MnP3O9 (space group Pccn) / r2SCAN+U / effective electron mass in the b direction: 0.77 m_e / effective electron mass in the a direction: 2.2 m_e
TiN(100) contact to GaSb(110), coincidence cell 2 / r2SCAN+rVV10 with HSE06 band edges (remark: this method failed a lab check: a barrier's change between two metals on one substrate) / ΦBn: 0.733 eV / ΦBp: -0.119 eV
Ra₃Sc₂O₅F₂ (space group I4/mmm) / r2SCAN / nearest-neighbour Sc–O distance: 2.01 Å / nearest-neighbour Sc–F distance: 2.46 Å / nearest-neighbour Ra–O distance: 2.72 Å
Sr₃Sc₂O₆ (space group I4/mmm), substitutional chlorine on the oxygen site, site 4e at 0 0 0.3 / HSE06 (remark: further charges may be stable) / donor level (1+/0) above Ev: 3.28 eV / donor level (1+/0) below Ec: 0.77 eV